{"compound": "Na2CuFeO4", "space_group": "#10", "method": "Boltzmann equation in the hybrid HSE06", "coherence fraction κ_C/κ_L at 300 K (HSE06, BTE) [%]": 3.31, "mode-averaged phonon linewidth normalized by frequency at 300 K with the HSE06 hybrid functional [%]": 1.8}
{"compound": "TlYTe4", "space_group": "#125", "method": "Boltzmann equation in the hybrid HSE06", "coherence fraction κ_C/κ_L at 300 K (HSE06, BTE) [%]": 16.30, "ratio of maximum to minimum directional lattice thermal conductivity at 300 K from the Boltzmann transport equation with HSE06": 3.35, "κ_L along the lowest-κ direction at 300 K (HSE06, BTE) [W/(m K)]": 0.22, "mean ratio of phonon linewidth to phonon frequency at 300 K from the Boltzmann equation with HSE06 force constants [%]": 4.29, "HSE06-BTE ⟨κ_l⟩ at 300 K [W/(m K)]": 0.57, "average lattice thermal conductivity at 300 K for a grain size of 20 nm (HSE06) [W/(m K)]": 0.405}
{"compound": "CdAlBiTe", "space_group": "#160", "method": "Boltzmann equation in the hybrid HSE06", "coherence fraction κ_C/κ_L at 300 K (HSE06, BTE) [%]": 0.53, "ratio of maximum to minimum directional lattice thermal conductivity at 300 K from the Boltzmann transport equation with HSE06": 1.16, "κ_L along the lowest-κ direction at 300 K (HSE06, BTE) [W/(m K)]": 6.62, "mean ratio of phonon linewidth to phonon frequency at 300 K from the Boltzmann equation with HSE06 force constants [%]": 1.04, "κ_l,avg (HSE06, T = 300 K) [W/(m K)]": 7.3}
{"compound": "CaSc2O4", "space_group": "Pnma", "method": "Boltzmann equation in the hybrid HSE06", "coherence fraction κ_C/κ_L at 300 K (HSE06, BTE) [%]": 10.29, "ratio of maximum to minimum directional lattice thermal conductivity at 300 K from the Boltzmann transport equation with HSE06": 2.39, "κ_L along the lowest-κ direction at 300 K (HSE06, BTE) [W/(m K)]": 4.64, "mean ratio of phonon linewidth to phonon frequency at 300 K from the Boltzmann equation with HSE06 force constants [%]": 1.92, "κ_l,avg (HSE06, T = 300 K) [W/(m K)]": 6.8}
{"compound": "Sc2TiO5", "space_group": "Cmcm", "method": "Boltzmann equation in the hybrid HSE06", "coherence fraction κ_C/κ_L at 300 K (HSE06, BTE) [%]": 8.00, "ratio of maximum to minimum directional lattice thermal conductivity at 300 K from the Boltzmann transport equation with HSE06": 1.14, "smallest eigenvalue of the HSE06 κ_l tensor at 300 K [W/(m K)]": 8.30, "mean ratio of phonon linewidth to phonon frequency at 300 K from the Boltzmann equation with HSE06 force constants [%]": 2.50, "HSE06-BTE ⟨κ_l⟩ at 300 K [W/(m K)]": 9.03}
{"compound": "copper chromium diselenide", "space_group": "#160", "method": "Boltzmann equation in the hybrid HSE06", "coherence fraction κ_C/κ_L at 300 K (HSE06, BTE) [%]": 6.92, "mean ratio of phonon linewidth to phonon frequency at 300 K from the Boltzmann equation with HSE06 force constants [%]": 6.60}